Within DFT-r2SCAN, ZrMnSb2 in P-3m1 is found to have a L* (CIELAB colour) of 74, an a* (CIELAB colour) of 1, a color parameter b* of 0.00 and a C*ab of 1.
Within DFT-r2SCAN, CaPd2In2 in P21/m is found to have a L* (CIELAB colour) of 79, an a* (CIELAB colour) of 4, a color parameter b* of 8 and a C*ab of 9.
Ti5Sb3S in P63/mcm was studied in DFT-r2SCAN, where its L* (CIELAB colour) equals 75, its a* (CIELAB colour) equals 1, its color parameter b* equals 4 and its C*ab equals 4.
Within DFT-r2SCAN, Pd3Pb2As in Cmc21 is found to have a L* (CIELAB colour) of 81, an a* (CIELAB colour) of 0.00, a color parameter b* of 3 and a C*ab of 3.
Within DFT-r2SCAN, ZrIrCu4 in F-43m is found to have a L* (CIELAB colour) of 78, an a* (CIELAB colour) of -4, a color parameter b* of -6 and a C*ab of 8.
YScRhZn in F-43m was studied in DFT-r2SCAN, where its L* (CIELAB colour) equals 67, its a* (CIELAB colour) equals 4, its color parameter b* equals -3 and its C*ab equals 5.
Y2Pt4Ga3Si in P-4m2 was studied in DFT-r2SCAN, where its L* (CIELAB colour) equals 77, its a* (CIELAB colour) equals 6, its color parameter b* equals 7 and its C*ab equals 9.
LaSc2Ga4 in Immm was studied in DFT-r2SCAN, where its L* (CIELAB colour) equals 73, its a* (CIELAB colour) equals 1, its color parameter b* equals 4 and its C*ab equals 4.
Within DFT-r2SCAN, Sc3Pd2Pt in P-3m1 is found to have a L* (CIELAB colour) of 73, an a* (CIELAB colour) of 4, a color parameter b* of 31 and a C*ab of 31.
Within DFT-r2SCAN, TiTaFeRu in P4mm is found to have a L* (CIELAB colour) of 79, an a* (CIELAB colour) of 1, a color parameter b* of 2 and a C*ab of 2.
Within DFT-r2SCAN, YIn2 in Imma is found to have a L* (CIELAB colour) of 79, an a* (CIELAB colour) of -2, a color parameter b* of -2 and a C*ab of 3.
Within DFT-r2SCAN, CaMg2In8 in C2/m is found to have a L* (CIELAB colour) of 93, an a* (CIELAB colour) of 0.00, a color parameter b* of 0.00 and a C*ab of 0.00.
Within r2SCAN+rVV10, AgGa2Te4 in P-42m is found to have a L* (CIELAB colour) of 56, an a* (CIELAB colour) of -1, a color parameter b* of -9 and a C*ab of 9.
Sc4GaC2As in P-6m2 was studied in DFT-r2SCAN, where its L* (CIELAB colour) equals 77, its a* (CIELAB colour) equals -1, its color parameter b* equals 8 and its C*ab equals 8.
HfZnGe in P4/nmm was studied in DFT-r2SCAN, where its L* (CIELAB colour) equals 76, its a* (CIELAB colour) equals 0.00, its color parameter b* equals -5 and its C*ab equals 5.
Within DFT-r2SCAN, V6AuSn in Pm-3 is found to have a L* (CIELAB colour) of 80, an a* (CIELAB colour) of -2, a color parameter b* of 1 and a C*ab of 2.
Sr4Ga3Al in Pmm2 was studied in DFT-r2SCAN, where its L* (CIELAB colour) equals 72, its a* (CIELAB colour) equals -2, its color parameter b* equals 2 and its C*ab equals 3.
Zr2Co3Sn in P63/mmc was studied in DFT-r2SCAN, where its L* (CIELAB colour) equals 80, its a* (CIELAB colour) equals -2, its color parameter b* equals -1 and its C*ab equals 3.
Within DFT-r2SCAN, Ba2CuGa3Sn4 in P-4m2 is found to have a L* (CIELAB colour) of 81, an a* (CIELAB colour) of 1, a color parameter b* of 0.00 and a C*ab of 1.
CaPd5Si in P4/mmm was studied in DFT-r2SCAN, where its L* (CIELAB colour) equals 78, its a* (CIELAB colour) equals 0.00, its color parameter b* equals 2 and its C*ab equals 2.
Within DFT-r2SCAN, NbRh5Ga4 in P4/mmm is found to have a L* (CIELAB colour) of 76, an a* (CIELAB colour) of 0.00, a color parameter b* of 2 and a C*ab of 2.
Within DFT-r2SCAN, La3RuN in Pnma is found to have a L* (CIELAB colour) of 75, an a* (CIELAB colour) of 1, a color parameter b* of 1 and a C*ab of 2.
BaPt2Ge in Pmmn was studied in DFT-r2SCAN, where its L* (CIELAB colour) equals 78, its a* (CIELAB colour) equals -2, its color parameter b* equals 14 and its C*ab equals 14.
Within DFT-r2SCAN, La8Ag2Au in C2/m is found to have a L* (CIELAB colour) of 86, an a* (CIELAB colour) of -1, a color parameter b* of 5 and a C*ab of 5.